With r2SCAN+rVV10, we obtain for monoclinic Lu(OH)2Br [P21/m] a modulus of elasticity in shear of 34.1 GPa, a tensile modulus of 85.5 GPa, a Poisson coefficient of 0.25, a density ρ of 6.61 g/cc, a bulk modulus (K) of 53.3 GPa and an elastic anisotropy (universal index) of 1.2. Calculations on tetragonal zinc tetrafluoroberyllate (ZnBeF4) [I-4] with r2SCAN yield an in-plane electron effective mass m*_ab of 0.74 mₑ and a m_e*[001] of 0.71 mₑ. With PBEsol, we obtain for cubic Co7Ni [Fm-3m] an elastic stiffness coefficient c44 of 160.3 GPa, a maximum site-projected spin moment of 1.623 μB, a ν_H of 0.305, a longitudinal wave speed c_L in a polycrystal of 6.271 km/s, a speed of sound (shear waves, polycrystal) of 3.323 km/s and a Debye temperature Θ_D from the average sound velocity of 507.1 K. With rVV10, we obtain for orthorhombic Si2H6O2S [Cmcm] (remark: doubtful: two programs disagree under rVV10) an average electron effective mass of 0.92 mₑ. Calculations on monoclinic Mg2Si2AsP3 [C2] with r2SCAN yield an energy offset between the first and second valence bands of 0.22 eV. Calculations on trigonal Ba3Fe2InO9 [P-3m1] with r2SCAN+U yield a net magnetization of 0.42 T and a P(E_F) of 59 %. Calculations on monoclinic Ti2Pd2SnGe [Pm] with r2SCAN shifted to the HSE06 gap yield a computed onset energy in excess of the band gap E_g of 0.62 eV, a direct absorption edge (α = 10 μm⁻¹) of 1.61 eV, an α_dir(589 nm) of 77 per μm and a η_max of an ideal 0.5 μm thick solar cell (direct transitions only) of 16.4 %. Calculations on V(S) in orthorhombic Rb2AgNbS4 [Fddd] with HSE06 (remark: further charges may be stable) yield a transition level ε(+/0) measured from the VBM of 1.17 eV and a donor ionization energy (+/0) of 1.97 eV.